Formula & Symmetry & Functional & Result \\
\hline
Y$_2$I$_3$ & C2/m, monoclinic & r²SCAN+rVV10 & valence-band separation E$_{v1}$ − E$_{v2}$ 0.07 eV \\
Ba$_6$OSe$_3$S$_2$ & C2/m, monoclinic & r²SCAN+rVV10 shifted to the HSE06 gap & refractive index n (λ → ∞) 2.15; ion-clamped dielectric constant 4.63; real refractive index (589 nm) 2.27; long-wavelength birefringence 0.013; birefringence at a wavelength of 589 nm 0.013; V-number 12 \\